DFT results

crystal  space group  experimental value  functional  Sommerfeld parameter γ [mJ/(mol K²)]
intermetallic Mn3Ga  #194  Mn3Ga (tetragonal DO22, I4/mmm): Sommerfeld coefficient 19 mJ/(mol K²) (polycrystal, fit below 5 K, low-temperature specific heat)  PBEsol+DMFT  80.96
Ti3IrO  Cmcm  -  PBEsol+DMFT  10.140